Q: What does r2SCAN-L give for CaFe2SiP (space group I4mm)?
A: The formation energy from the elements is -0.6 eV atom⁻¹.

Task: estimate the r2SCAN meta-GGA result for cubic NpRh3H (space group Pm-3m, No. 221).
Answer: magnetic moment 0.0 μ_B/atom

Q: What does r2SCAN + SOC give for holes in tetragonal CuIn3P2Te2 (space group P-4m2, No. 115) (remark: The undoped crystal's own electrons and holes change the coefficient by 10 μV/K or more up to 10¹⁹ per cm³ at 600 K and up to 10¹⁹ at 900 K, and the second set's often at heavier doping and lower temperature too. Those values, of which some even have their sign reversed, hang on the gap, and on giving electrons and holes the same relaxation time. r2SCAN usually makes a gap too narrow. HSE06 gives these bands a gap of 0.66 eV)?
A: The thermopower S with 1e+18 carriers/cm³ at 900 K is -113 μV/K, the thermopower S with 1e+19 carriers/cm³ at 900 K is 115 μV/K, the thermopower S with 1e+20 carriers/cm³ at 900 K is 268 μV/K and the thermopower S with 1e+21 carriers/cm³ at 900 K is 120 μV/K.

Task: estimate the DFT (PBEsol) result for tetragonal YRu2Zn2C (space group P4/mmm, No. 123).
Answer: density of states within about 0.2 eV of the Fermi energy 0.471 states/eV per atom, Hill shear modulus 90.40 GPa, Young's modulus (Voigt–Reuss–Hill average) 231.7 GPa, c11 391.4 GPa, c12 95.83 GPa and c13 102.4 GPa

Q: What does r2SCAN meta-GGA give for orthorhombic Rh2IrPt2 (space group Immm, No. 71)?
A: The R(450 nm) is 77 %, the R(550 nm) is 80 %, the R(633 nm) is 81 % and the R(650 nm) is 81 %.

When GaSb (F-43m) is measured, the bulk modulus is 56 GPa (zincblende).
Task: estimate the r2SCAN+rVV10, Reuss's bound at 300 K result for cubic gallium(III) antimonide.
Answer: bulk modulus B_0 54 GPa

Task: estimate the r2SCAN meta-GGA result for a (110)-oriented orthorhombic CrMoAs2 surface (space group Pmc21, No. 26) (11.6 Å thin film) (remark: doubtful: it includes the strain energy of another functional's geometry).
Answer: E_surf 0.8 J/m²

Q: What does r2SCAN meta-GGA give for rhombohedral Ca2Pt3O8 (space group R-3m, No. 166) (absolute temperature 600 K)?
A: The κ_lat is 12 W/(m K), the lattice thermal conductivity κ_pure of isotopically pure material is 12 W/(m K), the polycrystalline lattice thermal conductivity (100 nm grain size) is 7.3 W/(m K), the lattice thermal diffusivity α_L is 4.1 mm²/s, the constant-volume heat capacity is 2.89 MJ/(m³ K) and the anharmonic phonon line width in % of frequency (heat-capacity-weighted average) is 1.5.